First-principles data

crystal; space group; system; functional; remark; result
Hf2 La1 N4 Ni1; Cmcm; -; HSE; -; sizes of the largest moments within atomic spheres (Ni) 0.90 μB
La4 O7 Pd1; C2/m; electrons as charge carriers; r²SCAN with spin–orbit coupling; The undoped crystal's own electrons and holes change the coefficient by 10 μV/K or more up to 10¹⁸ per cm³ at 600 K and up to 10¹⁹ at 900 K, and the second set's often at heavier doping and lower temperature too. Those values hang on the gap, and on giving electrons and holes the same relaxation time. r2SCAN usually makes a gap too narrow. HSE06 gives these bands a gap of 2.17 eV; "highest power factor over relaxation time (300 K) 13 ×10¹⁰ W/(m K² s); highest power factor over relaxation time (600 K) 29 ×10¹⁰ W/(m K² s); highest power factor over relaxation time (900 K) 42 ×10¹⁰ W/(m K² s)"
Au2 Ti5 V1; P-4m2; -; r²SCAN; -; "mean Bader basin volume (Ti) 12.2 Å³; mean Bader basin volume (V) 14.6 Å³; mean Bader basin volume (Au) 26.8 Å³"
As3 Ge1 La8 Te4; R-3m; -; r²SCAN+rVV10; -; "elastic constant (C11) 111 GPa; elastic constant (C12) 33.2 GPa; elastic constant (C13) 49.0 GPa; elastic constant (C33) 94.0 GPa; elastic constant (C44) 53.1 GPa; elastic constant (C14) -21.9 GPa"
Ag1 Ho1 Te2; P-42_1m; -; HSE; -; "undoped Seebeck coefficient (a, 900 K) 324 μV/K; undoped Seebeck coefficient (c, 900 K) -221 μV/K"
Au2 Gd2 Sn1; P4/mbm; -; r²SCAN; -; bulk modulus 87 GPa
Ni3FeSe4; P-43m; -; r²SCAN+U and HSE06; signs depend on the cell's orientation; "piezoelectric strain coefficient (d11) 1.6 pC/N; piezoelectric strain coefficient (d12) -2.7 pC/N; piezoelectric strain coefficient (d13) 0.4 pC/N; piezoelectric strain coefficient (d14) 6.1 pC/N; piezoelectric strain coefficient (d15) -2.6 pC/N; piezoelectric strain coefficient (d16) 7.3 pC/N"
Ge1 Na1 O5 Ta1; C2/c; -; r²SCAN; -; "electron Frohlich coupling 3.14; electron polaron binding 211 meV; electron polaron mass 1.5 m_e; hole Frohlich coupling 9.00; mean longitudinal polar phonon 64 meV"
Ce1 Co1 F8 Na2; P2/m; -; r²SCAN+U; -; "Neel temperature 4.7 K; mean field temperature 23 K; Curie Weiss temperature -22 K; magnon bandwidth 4.0 meV; fastest magnon speed 2.2 km/s; slowest magnon speed 0.20 km/s"
CdP4 (cadmium tetraphosphide); P2_1/c; germanium-for-phosphorus substitution, Wyckoff 4e, x = 0.4, y = 0.6, z = 0.1; HSE; -; "transition level above valence band (0/-1) 0.00 eV; transition level below conduction band (0/-1) 1.03 eV"
Sc2 Se1; Cmcm; -; r²SCAN; -; "unscreened plasma energy of free electrons 2.43 eV; least unscreened plasma energy over polarisations 1.57 eV; lowest plasmon 16.38 eV; sunlight absorbed by an opaque piece 57 %; daylight through a 10 nm film 38 %; width of hyperbolic range 0.00 eV"
Pt2 Sn1 Tm1; P6_3/mmc; -; r²SCAN; -; "unscreened plasma energy of free electrons 4.84 eV; least unscreened plasma energy over polarisations 3.17 eV; lowest plasmon 13.76 eV; plasmonic quality −ε1/ε2 at 633 nm 0.33; sunlight absorbed by an opaque piece 43 %; daylight through a 10 nm film 42 %"
C17H11ClO2; P2_1; -; r²SCAN+rVV10 shifted to the HSE06 gap; -; "refractive index at 589 nm (at 20° from a) 1.83; refractive index at 589 nm (along b) 1.87; refractive index at 589 nm (at 20° from c) 2.23"
Ba1 Cu1 Sn2 Zn1; I-4m2; -; r²SCAN; -; "reflectance (450 nm) 54 %; reflectance (550 nm) 55 %; reflectance (633 nm) 47 %; reflectance (650 nm) 47 %"
K2 Mg1 O8 Si3; P1; -; r²SCAN; -; energy of formation -2.87 eV per atom
Ba4 Bi1 O1 Sb1; I4mm; electrons as charge carriers; r²SCAN with spin–orbit coupling; The undoped crystal's own electrons and holes change the coefficient by 10 μV/K or more up to 10¹⁸ per cm³ at 900 K, and the second set's often at heavier doping and lower temperature too. Those values hang on the gap, and on giving electrons and holes the same relaxation time. r2SCAN usually makes a gap too narrow. HSE06 gives these bands a gap of 0.70 eV; "highest power factor over relaxation time (with a coefficient of at least 100 microvolt per K, 300 K) 2.4 ×10¹⁰ W/(m K² s); highest power factor over relaxation time (with a coefficient of at least 100 microvolt per K, 600 K) 6.5 ×10¹⁰ W/(m K² s)"
Sr3P4O13 (strontium tetraphosphate); P-1; p-type transport; HSE06 with spin–orbit coupling; The holes are so heavy that they may hop rather than move in bands, which the calculation assumes; highest power factor over relaxation time (300 K) 5.5 ×10¹⁰ W/(m K² s)
Tm3Bi13O24; P1; -; HSE; 4f levels left out; theoretical least direct gap 3.44 eV
K2PbO3 (potassium plumbate); Cmc2_1; -; r²SCAN; -; "vibrational free energy (50 K) 43 meV/atom; vibrational free energy (100 K) 39 meV/atom; vibrational free energy (200 K) 22 meV/atom; vibrational free energy (298 K) -5 meV/atom; vibrational free energy (600 K) -126 meV/atom; vibrational free energy (1000 K) -346 meV/atom"
PrInO3; Pnma; In vacancy, in the growth that favours it most; r²SCAN with HSE06 band edges; further charges may be stable; formation energy with Fermi level in mid gap 2.65 eV
Co3 Rh1 Zr4; Pm; -; r²SCAN; -; "field gradient Vzz (Rh) -5.90 ×10²¹ V/m²; field gradient's asymmetry (Rh) 0.93"
Be3N2 (beryllium nitride); P6_3/mmc; -; DFT-LDA; without LO-TO splitting; top optical phonon 1134 cm⁻¹
V2GeN; R-3m; -; r²SCAN; -; largest spin moment within a sphere 1.20 μB
L12 VCo3; -; rhenium-for-vanadium substitution, 1/8 substitution; HSE; -; density of states within about 0.4 eV of the Fermi level 0.467 states/eV per atom